Calculations on BaNaO7ScSi2 in P2_1/m, No. 11 with DFT-HSE06 yield an electronic permittivity of 2.92, a refractive index of 1.71, a birefringence of 0.033, a reflectance below the gap of 0.069 and an electronic polarisability of 15.0 Å³ per formula unit.
Calculations on Ge4MnO12Y2 in Cmme, No. 67 with r²SCAN+U and HSE06 yield an electronic permittivity of 3.29, an ionic permittivity of 8.82, a refractive index of 1.81, a birefringence of 0.012, a reflectance below the gap of 0.084 and an electronic polarisability of 25.4 Å³ per formula unit.
Calculations on epidote (Al2Ca2FeHO13Si3) with r²SCAN+U and HSE06 yield an electronic permittivity of 3.06, an ionic permittivity of 11.7, a refractive index of 1.75, a birefringence of 0.032, a reflectance below the gap of 0.074 and an electronic polarisability of 22.4 Å³ per formula unit. As measured, it has a refractive index of 1.755 (epidote, single crystal, at 589 nm, middle principal value, natural, about 0.93 Fe3+ per formula) and a size of the birefringence of 0.045 (epidote).
With DFT-HSE06, we obtain for TlAgTe in Pnma an electronic permittivity of 14.2, a refractive index of 3.76, a birefringence of 0.314, a reflectance below the gap of 0.336 and an electronic polarisability of 16.1 Å³ per formula unit.
With DFT-HSE06, we obtain for scheelite erbium orthovanadate an electronic permittivity of 4.35, a refractive index of 2.09, a birefringence of 0.090, a reflectance below the gap of 0.124 and an electronic polarisability of 8.67 Å³ per formula unit.
Calculations on CaGa3LaOS6 in P2_1, No. 4 with DFT-HSE06 yield an electronic permittivity of 4.86, a refractive index of 2.20, a birefringence of 0.074, a reflectance below the gap of 0.141 and an electronic polarisability of 35.4 Å³ per formula unit.
With DFT-HSE06, we obtain for BSe3Sn in P1, No. 1 an electronic permittivity of 8.64, a refractive index of 2.94, a birefringence of 0.811, a reflectance below the gap of 0.242 and an electronic polarisability of 21.1 Å³ per formula unit.
Calculations on Mn(HSO4)2 (manganese(II) hydrogen sulfate) in P2_1/c, No. 14 with DFT-HSE06 yield an electronic permittivity of 2.35, a refractive index of 1.53, a birefringence of 0.052, a reflectance below the gap of 0.044 and an electronic polarisability of 11.7 Å³ per formula unit.
Calculations on P2S7 in P2_1/c, No. 14 with r²SCAN and r²SCAN+rVV10 yield an electronic permittivity of 4.95, an ionic permittivity of 1.05, a refractive index of 2.23, a birefringence of 0.363, a reflectance below the gap of 0.144 and an electronic polarisability of 29.9 Å³ per formula unit.
Calculations on C5H11KO8S in P2_1, No. 4 with DFT-HSE06 yield an electronic permittivity of 2.46, a refractive index of 1.57, a birefringence of 0.026, a reflectance below the gap of 0.049 and an electronic polarisability of 17.3 Å³ per formula unit.
With r²SCAN and r²SCAN+rVV10, we obtain for ZrS3 in P21/m an electronic permittivity of 6.98, an ionic permittivity of 3.19, a refractive index of 2.64, a birefringence of 0.565, a reflectance below the gap of 0.203 and an electronic polarisability of 13.3 Å³ per formula unit.
With DFT-HSE06, we obtain for SSe2Sr3 in P-3m1, No. 164 an electronic permittivity of 4.52, a refractive index of 2.13, a birefringence of 0.003, a reflectance below the gap of 0.130 and an electronic polarisability of 22.6 Å³ per formula unit.
With r²SCAN and r²SCAN+rVV10, we obtain for AlCuGeTe4 in I-4, No. 82 an electronic permittivity of 11.9, an ionic permittivity of 1.87, a refractive index of 3.46, a birefringence of 0.054, a reflectance below the gap of 0.304 and an electronic polarisability of 38.2 Å³ per formula unit.
Calculations on BaBi2O4 in C2/m, No. 12 with r²SCAN and r²SCAN+rVV10 yield an electronic permittivity of 4.69, an ionic permittivity of 14.8, a refractive index of 2.17, a birefringence of 0.217, a reflectance below the gap of 0.136 and an electronic polarisability of 17.4 Å³ per formula unit.
With r²SCAN and r²SCAN+rVV10, we obtain for B2BaH14N2 in Pnc2, No. 30 (remark: has imaginary modes) an electronic permittivity of 2.49, a refractive index of 1.58, a birefringence of 0.009, a reflectance below the gap of 0.050, an electronic polarisability of 14.4 Å³ per formula unit and a highest polar longitudinal frequency of 3544 cm-1.
With DFT-HSE06, we obtain for ScOBr (scandium oxybromide) in Pmmn, No. 59 an electronic permittivity of 3.62, a refractive index of 1.90, a birefringence of 0.195, a reflectance below the gap of 0.097 and an electronic polarisability of 6.73 Å³ per formula unit.